Computed values

| Formula | Space group | Theory | Electronic density of states N(EF) with SO coupling [per eV per atom] | Cohesive energy per atom with spin-orbit coupling (SOC) [eV per atom] |
|---|---|---|---|---|
| TiW7 | Im-3m, #229 | r2SCAN | 0.34 | 7.28 |